Simulation summary

compound; symmetry; functional; remark; total magnetic moment per formula unit [μB]
Rb3InTeI4; R3m; r²SCAN; -; 0.00
monoclinic AuSe2O5; C2/c, #15; r2SCAN+rVV10; -; 0.00
rhombohedral YCrN2; R-3m, #166; r2SCAN+rVV10; -; 0.00
NbNiGe; Pnma; r²SCAN; -; 0.00
orthorhombic TaCuGa; Cmcm, #63; r²SCAN; -; 0.00
rhombohedral Gd6SeO12; R-3, #148; r²SCAN; -; 0.00
orthorhombic NbRuP; Pnma, #62; r²SCAN; -; 0.00
monoclinic Mn2HgSeTe2; Cm, #8; r²SCAN; not the ground state; 10.00
trigonal RuSF; P3m1, #156; optB86b-vdW; -; 0.48
hexagonal PdBi; P6_3/mmc, #194; r2SCAN+rVV10; -; 0.00
hexagonal InTe; P6_3/mmc, #194; HSE06+D3; -; 0.00
rhombohedral CuFe5O8; R-3m, #166; r2SCAN+U; -; 5.00
TiRh3Al2; C2/m; r²SCAN; -; 0.00
orthorhombic KLa2CuTeS3; Cmcm, #63; r²SCAN; -; 0.00
orthorhombic Zn2NBr; Pnma, #62; PBE; -; 0.00
tetragonal MnZnGe; P4/nmm, #129; r²SCAN; the magnetic order is undecided; 3.26
rhombohedral TlPbZrTaO6; R3m, #160; HSE06; -; 0.00
cubic perovskite SrFeO3; Pm-3m, #221; PBEsol; doubtful: the k-mesh, or the interpolation on it, may be too coarse; 3.45
trigonal UCu2P2; P-3m1, #164; r²SCAN; other calculations of this phase find no net moment; 2.00
orthorhombic NiCrO4; Cmcm, #63; r2SCAN+rVV10; -; 0.00
double perovskite La2FeCoO6; R-3, #148; optB88-vdW+SOC; -; 4.93
cubic CaSn3; Pm-3m, #221; r2SCAN+rVV10; -; 0.00
crichtonite-type BaMn3Ti18O38; -; r2SCAN+U; the magnetic order is undecided; 11.00
tetragonal CaRhAs; I4_1md, #109; r²SCAN; -; 0.00
monoclinic MnCoFePt5Pd2Ni2; Pm, #6; PBEsol; another spin order may be lower; 11.26
cubic ScNi7; Fm-3m, #225; r²SCAN; -; 3.38
monoclinic Rh5Pt12Ag; C2/m, #12; r²SCAN; -; 9.41
monoclinic Li4CuCoO4; P2/m, #10; revPBE; another spin order may be lower; 1.13
Co4GaAl3; Im-3m; r²SCAN; -; 0.00
trigonal VMn3Ga2C2; P3m1, #156; HSE06; other calculations of this phase find no net moment; 8.95
orthorhombic Tb3Ni4As4; Immm, #71; r²SCAN; 4f moments left out; 0.00
MnNiRuSb; F-43m; r²SCAN; -; 5.19